{"compound": "tetragonal Sc2Rh5GeB2", "space_group": "P4/mbm, No. 127", "method": "DFT (r2SCAN)", "bare Drude plasma energy [eV]": 2.95, "minimum unscreened plasma energy over polarizations [eV]": 1.61, "position of the lowest plasmon resonance [eV]": 13.51, "percentage of solar radiation absorbed by an opaque slab [%]": 47, "T_vis of a 10 nm film [%]": 23, "energy width ΔE of the hyperbolic window [eV]": 0.00}
{"compound": "cubic Ca6Mg2N", "space_group": "Fm-3m, No. 225", "method": "DFT (r2SCAN)", "bare Drude plasma energy [eV]": 3.52, "position of the lowest plasmon resonance [eV]": 9.70, "plasmonic figure of merit −ε′/ε″ at 633 nm": 0.79, "percentage of solar radiation absorbed by an opaque slab [%]": 43, "T_vis of a 10 nm film [%]": 49, "average imaginary part of the interband relative permittivity (800–2500 nm)": 15}
{"compound": "orthorhombic In5Te3", "space_group": "Cmcm, No. 63", "method": "r2SCAN+rVV10", "bare Drude plasma energy [eV]": 2.78, "minimum unscreened plasma energy over polarizations [eV]": 2.12, "position of the lowest plasmon resonance [eV]": 12.76, "percentage of solar radiation absorbed by an opaque slab [%]": 42, "T_vis of a 10 nm film [%]": 13, "energy width ΔE of the hyperbolic window [eV]": 0.00}
{"compound": "hexagonal Y3Ru2", "space_group": "P63/m, No. 176", "method": "DFT (r2SCAN)", "bare Drude plasma energy [eV]": 2.52, "minimum unscreened plasma energy over polarizations [eV]": 1.42, "position of the lowest plasmon resonance [eV]": 11.63, "percentage of solar radiation absorbed by an opaque slab [%]": 42, "T_vis of a 10 nm film [%]": 21, "energy width ΔE of the hyperbolic window [eV]": 0.00}
{"compound": "orthorhombic HfRhAl", "space_group": "Pnma, No. 62", "method": "DFT (r2SCAN)", "bare Drude plasma energy [eV]": 2.66, "minimum unscreened plasma energy over polarizations [eV]": 2.42, "position of the lowest plasmon resonance [eV]": 18.82, "percentage of solar radiation absorbed by an opaque slab [%]": 46, "T_vis of a 10 nm film [%]": 24, "energy width ΔE of the hyperbolic window [eV]": 0.00}
{"compound": "MgZrRh", "space_group": "Pnma", "method": "DFT (r2SCAN)", "bare Drude plasma energy [eV]": 3.75, "minimum unscreened plasma energy over polarizations [eV]": 3.30, "position of the lowest plasmon resonance [eV]": 14.59, "percentage of solar radiation absorbed by an opaque slab [%]": 44, "T_vis of a 10 nm film [%]": 26, "energy width ΔE of the hyperbolic window [eV]": 0.00}
{"compound": "monoclinic Ba2CaLaSe4", "space_group": "P2/m, No. 10", "method": "r2SCAN+rVV10", "bare Drude plasma energy [eV]": 3.04, "minimum unscreened plasma energy over polarizations [eV]": 2.87, "position of the lowest plasmon resonance [eV]": 1.28, "width of the transparency window above the plasmon [eV]": 1.97, "percentage of solar radiation absorbed by an opaque slab [%]": 73, "T_vis of a 10 nm film [%]": 93}
{"compound": "SrCu2BSe4", "space_group": "I-42m", "method": "DFT (r2SCAN)", "bare Drude plasma energy [eV]": 2.18, "minimum unscreened plasma energy over polarizations [eV]": 2.06, "position of the lowest plasmon resonance [eV]": 17.08, "percentage of solar radiation absorbed by an opaque slab [%]": 75, "T_vis of a 10 nm film [%]": 83, "energy width ΔE of the hyperbolic window [eV]": 0.00}
{"compound": "tetragonal RhPtSn4", "space_group": "P4/mmm, No. 123", "method": "DFT (r2SCAN)", "bare Drude plasma energy [eV]": 5.55, "minimum unscreened plasma energy over polarizations [eV]": 5.46, "position of the lowest plasmon resonance [eV]": 15.75, "percentage of solar radiation absorbed by an opaque slab [%]": 41, "T_vis of a 10 nm film [%]": 20, "energy width ΔE of the hyperbolic window [eV]": 0.00}
{"compound": "orthorhombic Y6Pd2Ag", "space_group": "Immm, No. 71", "method": "DFT (r2SCAN)", "bare Drude plasma energy [eV]": 1.38, "minimum unscreened plasma energy over polarizations [eV]": 1.13, "position of the lowest plasmon resonance [eV]": 11.26, "plasmonic figure of merit −ε′/ε″ at 633 nm": 0.21, "percentage of solar radiation absorbed by an opaque slab [%]": 42, "T_vis of a 10 nm film [%]": 28}
{"compound": "Sb5Se", "space_group": "Imm2", "method": "r2SCAN+rVV10", "bare Drude plasma energy [eV]": 5.73, "minimum unscreened plasma energy over polarizations [eV]": 2.57, "position of the lowest plasmon resonance [eV]": 16.32, "plasmonic figure of merit −ε′/ε″ at 633 nm": 1.1, "percentage of solar radiation absorbed by an opaque slab [%]": 21, "T_vis of a 10 nm film [%]": 16}
{"compound": "tetragonal BaAu6Sb2", "space_group": "P4/mmm, No. 123", "method": "DFT (r2SCAN)", "bare Drude plasma energy [eV]": 4.61, "minimum unscreened plasma energy over polarizations [eV]": 4.28, "position of the lowest plasmon resonance [eV]": 10.64, "plasmonic figure of merit −ε′/ε″ at 633 nm": 0.01, "percentage of solar radiation absorbed by an opaque slab [%]": 41, "T_vis of a 10 nm film [%]": 28}
{"compound": "trigonal CaYNi2P2", "space_group": "P-3m1, No. 164", "method": "DFT (r2SCAN)", "bare Drude plasma energy [eV]": 3.78, "minimum unscreened plasma energy over polarizations [eV]": 0.58, "position of the lowest plasmon resonance [eV]": 16.42, "percentage of solar radiation absorbed by an opaque slab [%]": 49, "T_vis of a 10 nm film [%]": 38, "energy width ΔE of the hyperbolic window [eV]": 0.16}
{"compound": "orthorhombic Mg2Cu2Zn", "space_group": "Immm, No. 71", "method": "DFT (r2SCAN)", "bare Drude plasma energy [eV]": 7.73, "minimum unscreened plasma energy over polarizations [eV]": 6.11, "position of the lowest plasmon resonance [eV]": 11.88, "plasmonic figure of merit −ε′/ε″ at 633 nm": 1.7, "percentage of solar radiation absorbed by an opaque slab [%]": 20, "T_vis of a 10 nm film [%]": 32}
{"compound": "La3SnN", "space_group": "Pm-3m", "method": "r2SCAN+rVV10", "bare Drude plasma energy [eV]": 4.14, "position of the lowest plasmon resonance [eV]": 11.08, "percentage of solar radiation absorbed by an opaque slab [%]": 51, "T_vis of a 10 nm film [%]": 32, "average imaginary part of the interband relative permittivity (800–2500 nm)": 18}
{"compound": "orthorhombic Sr3Ga2GeSi", "space_group": "Imm2, No. 44", "method": "DFT (r2SCAN)", "bare Drude plasma energy [eV]": 2.46, "minimum unscreened plasma energy over polarizations [eV]": 0.99, "position of the lowest plasmon resonance [eV]": 0.72, "onset of interband transitions [eV]": 0.50, "width of the transparency window above the plasmon [eV]": 0.00, "percentage of solar radiation absorbed by an opaque slab [%]": 59}
{"compound": "cubic HfRhCu4", "space_group": "F-43m, No. 216", "method": "DFT (r2SCAN)", "bare Drude plasma energy [eV]": 3.90, "position of the lowest plasmon resonance [eV]": 6.75, "percentage of solar radiation absorbed by an opaque slab [%]": 41, "T_vis of a 10 nm film [%]": 19, "average imaginary part of the interband relative permittivity (800–2500 nm)": 42}
{"compound": "monoclinic La6P3OS2", "space_group": "C2/m, No. 12", "method": "r2SCAN+rVV10", "bare Drude plasma energy [eV]": 3.68, "minimum unscreened plasma energy over polarizations [eV]": 3.36, "position of the lowest plasmon resonance [eV]": 1.59, "width of the transparency window above the plasmon [eV]": 0.48, "percentage of solar radiation absorbed by an opaque slab [%]": 56, "T_vis of a 10 nm film [%]": 70}
{"compound": "Pt5Al", "space_group": "Cmmm", "method": "DFT (r2SCAN)", "bare Drude plasma energy [eV]": 4.89, "minimum unscreened plasma energy over polarizations [eV]": 4.22, "plasmonic figure of merit −ε′/ε″ at 633 nm": 0.30, "percentage of solar radiation absorbed by an opaque slab [%]": 32, "T_vis of a 10 nm film [%]": 16, "energy width ΔE of the hyperbolic window [eV]": 0.00}
{"compound": "orthorhombic SrZnAl", "space_group": "Cmce, No. 64", "method": "DFT (r2SCAN)", "bare Drude plasma energy [eV]": 4.10, "minimum unscreened plasma energy over polarizations [eV]": 3.68, "position of the lowest plasmon resonance [eV]": 2.53, "width of the transparency window above the plasmon [eV]": 0.00, "plasmonic figure of merit −ε′/ε″ at 633 nm": 1.7, "percentage of solar radiation absorbed by an opaque slab [%]": 35}
{"compound": "ScNiSn3", "space_group": "Cmmm", "method": "DFT (r2SCAN)", "bare Drude plasma energy [eV]": 3.53, "minimum unscreened plasma energy over polarizations [eV]": 1.82, "position of the lowest plasmon resonance [eV]": 14.03, "plasmonic figure of merit −ε′/ε″ at 633 nm": 0.01, "percentage of solar radiation absorbed by an opaque slab [%]": 42, "T_vis of a 10 nm film [%]": 20}
{"compound": "tetragonal NbCo2Ir", "space_group": "P4/mmm, No. 123", "method": "DFT (r2SCAN)", "bare Drude plasma energy [eV]": 4.59, "position of the lowest plasmon resonance [eV]": 15.10, "percentage of solar radiation absorbed by an opaque slab [%]": 37, "T_vis of a 10 nm film [%]": 7, "energy width ΔE of the hyperbolic window [eV]": 0.00, "average imaginary part of the interband relative permittivity (800–2500 nm)": 30}
{"compound": "cubic PdAg7", "space_group": "Fm-3m, No. 225", "method": "DFT (r2SCAN)", "bare Drude plasma energy [eV]": 6.65, "plasmonic figure of merit −ε′/ε″ at 633 nm": 1.8, "percentage of solar radiation absorbed by an opaque slab [%]": 18, "T_vis of a 10 nm film [%]": 43, "average imaginary part of the interband relative permittivity (800–2500 nm)": 42}
{"compound": "tetragonal UPd2Ge2", "space_group": "I4/mmm, No. 139", "method": "DFT (r2SCAN)", "bare Drude plasma energy [eV]": 3.41, "minimum unscreened plasma energy over polarizations [eV]": 2.88, "position of the lowest plasmon resonance [eV]": 15.33, "percentage of solar radiation absorbed by an opaque slab [%]": 44, "T_vis of a 10 nm film [%]": 33, "energy width ΔE of the hyperbolic window [eV]": 0.00}
{"compound": "cubic Sc2NiRh", "space_group": "Fm-3m, No. 225", "method": "DFT (r2SCAN)", "bare Drude plasma energy [eV]": 5.81, "position of the lowest plasmon resonance [eV]": 11.45, "plasmonic figure of merit −ε′/ε″ at 633 nm": 0.38, "percentage of solar radiation absorbed by an opaque slab [%]": 41, "T_vis of a 10 nm film [%]": 52, "average imaginary part of the interband relative permittivity (800–2500 nm)": 20}
{"compound": "cubic Ba2RhAuZn6", "space_group": "Fm-3m, No. 225", "method": "DFT (r2SCAN)", "bare Drude plasma energy [eV]": 2.62, "position of the lowest plasmon resonance [eV]": 10.55, "percentage of solar radiation absorbed by an opaque slab [%]": 55, "T_vis of a 10 nm film [%]": 25, "average imaginary part of the interband relative permittivity (800–2500 nm)": 13}
{"compound": "tetragonal SrHf2Pt2", "space_group": "I4/mmm, No. 139", "method": "DFT (r2SCAN)", "bare Drude plasma energy [eV]": 3.36, "minimum unscreened plasma energy over polarizations [eV]": 3.00, "position of the lowest plasmon resonance [eV]": 13.03, "plasmonic figure of merit −ε′/ε″ at 633 nm": 0.03, "percentage of solar radiation absorbed by an opaque slab [%]": 50, "T_vis of a 10 nm film [%]": 38}
{"compound": "monoclinic PdSnTe3", "space_group": "P21/m, No. 11", "method": "r2SCAN+rVV10", "bare Drude plasma energy [eV]": 2.66, "minimum unscreened plasma energy over polarizations [eV]": 2.56, "position of the lowest plasmon resonance [eV]": 16.38, "plasmonic figure of merit −ε′/ε″ at 633 nm": 0.07, "percentage of solar radiation absorbed by an opaque slab [%]": 44, "T_vis of a 10 nm film [%]": 24}
{"compound": "Y5AlTe4", "space_group": "I4/m", "method": "r2SCAN+rVV10", "bare Drude plasma energy [eV]": 3.45, "minimum unscreened plasma energy over polarizations [eV]": 3.25, "position of the lowest plasmon resonance [eV]": 15.61, "percentage of solar radiation absorbed by an opaque slab [%]": 59, "T_vis of a 10 nm film [%]": 46, "energy width ΔE of the hyperbolic window [eV]": 0.00}
{"compound": "cubic La3S4", "space_group": "I-43d, No. 220", "method": "DFT (r2SCAN)", "bare Drude plasma energy [eV]": 2.09, "position of the lowest plasmon resonance [eV]": 10.71, "percentage of solar radiation absorbed by an opaque slab [%]": 75, "T_vis of a 10 nm film [%]": 80, "average imaginary part of the interband relative permittivity (800–2500 nm)": 4.7}
{"compound": "monoclinic Ho2OsGe2", "space_group": "C2/m, No. 12", "method": "DFT (r2SCAN)", "bare Drude plasma energy [eV]": 1.88, "minimum unscreened plasma energy over polarizations [eV]": 1.69, "position of the lowest plasmon resonance [eV]": 17.27, "percentage of solar radiation absorbed by an opaque slab [%]": 53, "T_vis of a 10 nm film [%]": 30, "energy width ΔE of the hyperbolic window [eV]": 0.00}
{"compound": "tetragonal Ca2Ag3ZnSn4", "space_group": "P-4m2, No. 115", "method": "DFT (r2SCAN)", "bare Drude plasma energy [eV]": 4.48, "minimum unscreened plasma energy over polarizations [eV]": 2.29, "position of the lowest plasmon resonance [eV]": 11.96, "percentage of solar radiation absorbed by an opaque slab [%]": 41, "T_vis of a 10 nm film [%]": 24, "energy width ΔE of the hyperbolic window [eV]": 0.00}